r2SCAN gives SrNi2Cu (R3m) a Sr-4d N(EF) per eV per Sr atom of 0.21, a Ni-3d N(EF) per eV per Ni atom of 0.66 and a Cu-3d N(EF) per eV per Cu atom of 0.12.
r2SCAN gives Mg₇In₃ (C2/m) an In-5s N(EF) per eV per In atom of 0.073 and an In-5p N(EF) per eV per In atom of 0.55.
r2SCAN gives Mg₁₃Ir₃ (R3̄c) an Ir-5d N(EF) per eV per Ir atom of 0.51.
r2SCAN gives MgNi₃Si₂ (P6₃/mmc) a Ni-3d N(EF) per eV per Ni atom of 0.45 and a Si-3p N(EF) per eV per Si atom of 0.30.
r2SCAN gives AgZn₂MnS₄ (I4̄2m) an Ag-4d N(EF) per eV per Ag atom of 0.29, a Zn-3d N(EF) per eV per Zn atom of 0.019, a Mn-3d N(EF) per eV per Mn atom of 0.55 and a S-3p N(EF) per eV per S atom of 0.47.
r²SCAN+rVV10 predicts that Rb4Pu3HfSe8 (R-3m) has a Pu-6d N(EF) per eV per Pu atom of 0.25, a Pu-5f N(EF) per eV per Pu atom of 2.20, a Hf-5d N(EF) per eV per Hf atom of 0.45 and a Se-4p N(EF) per eV per Se atom of 0.031.
r2SCAN gives Ba2Ag2Au15 (R-3m) a Ba-5d N(EF) per eV per Ba atom of 0.28, an Ag-4d N(EF) per eV per Ag atom of 0.018 and an Au-5d N(EF) per eV per Au atom of 0.058.
r2SCAN gives MnCoB (Pmma) a Mn-3d N(EF) per eV per Mn atom of 0.34, a Co-3d N(EF) per eV per Co atom of 0.40 and a B-2p N(EF) per eV per B atom of 0.17.